tetragonal VCu₂Ge in P4/mmm by r²SCAN -> conventional cell volume (4 atoms) 50.78 Å³
rhombohedral V₂Ru₂Ge in R-3m by r²SCAN -> conventional cell volume (hexagonal axes, Z = 3) 198.8 Å³, volume per atom 13.25 Å³